Ga₂Al₃B₃O₁₂ (P2₁/c, monoclinic) was studied in MPB, on r2SCAN with the gap of HSE06, where its shortest wavelength at which a waveguide's dispersion is anomalous equals 500 nm.
LaBi5O9 (Cm) was studied in MPB, on r2SCAN+rVV10 with the gap of HSE06, where its shortest wavelength at which a waveguide's dispersion is anomalous equals 757 nm.